Simulation summary

CaF$_2$ (Fm$\bar{3}$m)
functional: LDA
highest zone-center phonon frequency with LO-TO splitting: 487 cm⁻¹
ω$_{LO}$(Γ): 487 cm⁻¹
lab value: zone-centre LO phonon 479 cm⁻¹

CoMn$_5$ (100) (Cmmm), 7.0 Å slab
functional: PBEsol
remark: doubtful
density of states within about 0.2 eV of the Fermi energy: 1.377 states/eV per atom
spin polarisation near the Fermi level: -11.68 %
maximum atom-resolved spin moment: 3.113 μB

Ti3Si (P42/n), at 600 K
functional: r2SCAN
remark: metallic, and in good metals electrons carry most of the heat; the lattice part leaves out scattering by electrons, so may be too high
phonon thermal conductivity: 4.3 W m-1 K-1
lattice thermal conductivity without isotope scattering: 4.3 W m-1 K-1
phonon thermal conductivity for a grain size of 100 nm: 3.1 W m-1 K-1
lattice heat diffusivity: 1.7 mm²/s
isochoric heat capacity per unit volume: 2.46 MJ/(m³ K)
heat-capacity-weighted mean anharmonic linewidth relative to frequency (%): 1.4

La$_2$O$_5$S$_2$Ti$_2$ (I4/mmm)
functional: r²SCAN shifted to the HSE06 gap
n$_∞$: 2.39
high-frequency dielectric constant: 5.71
RI at 589 nm: 2.53
long-wavelength birefringence: 0.003
birefringence at a wavelength of 589 nm: 0.000
direct absorption onset at α = 1 μm⁻¹: 2.79 eV